DFT results

At the r2SCAN0 level, triclinic C6H16CoN10O8 in #2 (biaxial ε∥ = +2.4%, (001) plane) shows a magnetic moment per atom of 0.07 Bohr magnetons per atom.

According to DFT-HSE06, triclinic Pd3Nb2O8 in #2 (keeping the Cu3Nb2O8 lattice) (remark: doubtful) has a calculated Eg of 1.52 eV.

At the DFT-r2SCAN level, orthorhombic SrAgAl in #62 shows a hyperbolic bandwidth of 0.00 eV and an average imaginary part of the interband relative permittivity (800–2500 nm) of 38.

At the r2SCAN+rVV10 level, a-C29N35Si36 (mass density 2.756 g cm⁻³) (remark: a learned potential made the glass; this method failed its lab check; its conductivities tend to be low) shows an Allen-Feldman thermal conductivity at 100 K of 0.485 W/m·K, an Allen-Feldman thermal conductivity at 150 K of 0.791 W/m·K, an Allen-Feldman thermal conductivity at 200 K of 1.03 W/m·K, an Allen-Feldman thermal conductivity at 250 K of 1.20 W/m·K, an Allen-Feldman thermal conductivity at 400 K of 1.48 W/m·K and an Allen-Feldman thermal conductivity at 500 K of 1.57 W/m·K.

At the a dielectric-dependent hybrid + spin-orbit coupling level, the SrSnO3/Sr0.5Pb0.5HfO3 heterojunction, (001) orientation, at the in-plane lattice constant of PrScO3 (remark: this method failed a lab check: barrier for electrons) shows a band offset CBM(Sr0.5Pb0.5HfO3) − CBM(SrSnO3) of 1.270 eV.

At the DFT-r2SCAN level, tetragonal TiCo2Au in #123 shows an unscreened free-carrier plasma energy ħω_p of 3.47 eV, a lowest principal unscreened plasma frequency of 3.23 eV, a lowest plasmon energy ħω_pl of 12.35 eV, a fraction of incident sunlight absorbed by an opaque specimen of 37 %, a visible light transmittance of a 10 nm film of 9 % and a hyperbolic bandwidth of 0.00 eV.

According to DFT-r2SCAN, trigonal PtAgAu in #156 has a V/N of 16.5 A^3/atom.

According to revPBE+D3, Sr3Ga3TaSi2O14 in P321 (remark: of the electrons alone, at long wavelengths) has a real part of the refractive index of 1.85 and a birefringence of 0.0707.

According to r2SCAN+rVV10 shifted to the HSE06 gap, orthorhombic SrInI2Br in #63 has a direct absorption edge (α = 1 μm⁻¹) of 3.96 eV, a calculated energy difference ΔE (absorption onset minus band gap) of 0.47 eV, a direct absorption edge (α = 10 μm⁻¹) of 4.36 eV, a 589 nm absorption coefficient due to k-conserving transitions of 0.00 per μm and an ideal solar cell efficiency η (thickness L = 0.5 μm, direct absorption) of 0.1 %.

At the r2SCAN + spin-orbit coupling level, triclinic C6H8AgIN2 in #2 shows a spin splitting ΔEVB of 0.00 meV, a k-linear spin-splitting coefficient of the valence band of 0.00 eV Å, a spin-splitting energy ΔE (CB) of 0.00 meV and a spin-splitting parameter α of the conduction band of 0.00 eV Å.

At the r2SCAN+rVV10 level, K10H(CH3)(CN2)4 in P-1 shows a magnetic moment per atom of 0.00 Bohr magnetons per atom.

According to DFT-r2SCAN, rhombohedral Li8ReO6 in #148 has a magnitude of the spin contribution to the rhenium magnetic moment in the presence of SOC of 1.47 μB.

At the DFT-r2SCAN level, Y2BiN in P4/nmm (elements: metals) shows a lowest antisite pair formation energy of 7.97 eV.

At the r2SCAN+rVV10 with HSE06 band edges level, a Te vacancy defect (Vac_Te) in trigonal BiSiTe3 in #162 (remark: further charges may be stable) shows a ZPL energy for electron capture by the +2 charge state of 0.84 eV, a Franck–Condon shift for electron capture at charge +2 of 0.70 eV, an average phonon energy ⟨ħω⟩ for electron trapping at a defect of charge +2 of 9 meV, a lower bound to the Huang-Rhys S factor for electron capture at a centre in charge state +2 of 77.6 and a classical barrier for electron capture by multiphonon emission at a center of charge +2 of 0.01 eV.

At the DFT-r2SCAN level, tetragonal TiCoPdZn in #99 shows an average QTAIM atomic volume of Ti of 9.6 Å³, an average QTAIM atomic volume of Co of 14.6 Å³, an average QTAIM atomic volume of Pd of 18.3 Å³ and an average QTAIM atomic volume of Zn of 12.2 Å³.

According to DFT-r2SCAN, Hf2Ge in I4/mcm has a phonon energy at which the cumulative resistivity at 77 K reaches 50% of its total of 13 meV.

At the r2SCAN+rVV10 level, Fd-3m Si(100) on C2/c SrAl4O7(110) shows an ideal work of separation (W_sep) of 2.03 J m⁻², a minimum interfacial distance of 1.72 Å and an interfacial dipole energy of 2.16 eV.

According to DFT-r2SCAN, triclinic Co4Ni7Pt in #2 has a 45 component of the elastic stiffness tensor in Voigt notation of -1.3 GPa, a 46 component of the elastic stiffness tensor in Voigt notation of 39.0 GPa and a 56 component of the elastic stiffness tensor in Voigt notation of 0.0 GPa.

At the r2SCAN+rVV10 level, a-Si0.36B0.21N0.16H0.27 (mass density 2.413 g cm⁻³) (remark: a learned potential made the glass; this method failed its lab check; its conductivities tend to be low) shows an Allen-Feldman thermal conductivity at 100 K of 0.376 W/m·K, an Allen-Feldman thermal conductivity at 150 K of 0.528 W/m·K, an Allen-Feldman thermal conductivity at 200 K of 0.630 W/m·K, an Allen-Feldman thermal conductivity at 250 K of 0.701 W/m·K, an Allen-Feldman thermal conductivity at 400 K of 0.814 W/m·K and an Allen-Feldman thermal conductivity at 500 K of 0.851 W/m·K.

At the HSE06 + spin-orbit coupling level, valence-band holes in perovskite barium hafnium sulfide shows an absolute Seebeck coefficient S(T = 600 K) at doping level N = 1e+18 cm⁻³ of 713 μV/K, an absolute Seebeck coefficient S(T = 600 K) at doping level N = 1e+19 cm⁻³ of 516 μV/K, an absolute Seebeck coefficient S(T = 600 K) at doping level N = 1e+20 cm⁻³ of 328 μV/K and an absolute Seebeck coefficient S(T = 600 K) at doping level N = 1e+21 cm⁻³ of 166 μV/K.

At the DFT-HSE06 level, Ir4B in R-3m shows a calculated Eg of 0.00 eV.

According to r2SCAN+rVV10, monoclinic C14H18BrF2NO3 in #4 has an effective electron mass in the a direction of 2.7 mₑ and an electron effective mass along the b axis of 22 mₑ.

At the r2SCAN+U+rVV10 level, rhombohedral Tl2NiMn2O6 in #148 shows a μ_Ni of -1.62 μB, a μ_Mn of 2.67 μB and a μ_O of -0.08 μB.

At the r2SCAN+rVV10 level, a random solid solution of Bi2Te1.867Se1.133 in #166 shows an enthalpy of formation of -0.32 eV per atom.

At the DFT-HSE06 level, tetragonal Sn4PbTe5 in #79 shows a softest optical mode frequency at q = 0 (negative if unstable) of -43.36 cm⁻¹.

At the DFT-r2SCAN level, monoclinic BaPd(SeO3)2 in #15 shows a per-atom electron population of the occupied Ba(5p) states of 5.9, a normalized first moment of the occupied Ba 5p projected density of states about the VBM of -11.32 eV, a per-atom electron population of the occupied Pd(4d) states of 8.5, a normalized first moment of the occupied Pd 4d projected density of states about the VBM of -1.78 eV, a per-atom electron population of the occupied Se(4p) states of 2.1 and a normalized first moment of the occupied Se 4p projected density of states about the VBM of -5.66 eV.

According to r2SCAN+rVV10, Cs2LiCaCl5 in Cmc21 has an enthalpy of formation of -2.45 eV per atom.

At the DFT-HSE06 level, tetragonal Nb2Pb in #139 shows a softest optical mode frequency at q = 0 (negative if unstable) of 139.4 cm⁻¹.

At the GAM level, orthorhombic La2Ni2Au in #65 shows a density of states N(E) averaged over approximately EF ± 0.2 eV of 0.883 states/eV per atom.

At the DFT-r2SCAN level, trigonal ordered Cs1.5K0.5SeO3 in #164 shows a calculated direct band gap of 4.62 eV.

At the DFT-r2SCAN level, hexagonal Cd2SrBr6 in #189 shows an enthalpy of formation of -1.43 eV per atom.

According to r2SCAN+rVV10, tetragonal NpOCl4 in #87 (calculated at 300 K) has a lattice contribution to the thermal conductivity of 2.1 W/m·K, a kL (no isotope scattering) of 2.1 W/m·K, a lattice thermal conductivity including grain-boundary scattering (100 nm grains) of 1.8 W/m·K, a lattice thermal diffusivity of 1.4 mm²/s, a ρc_v of 1.46 MJ/(m³ K) and a heat-capacity-weighted anharmonic phonon linewidth as a percentage of frequency of 4.6.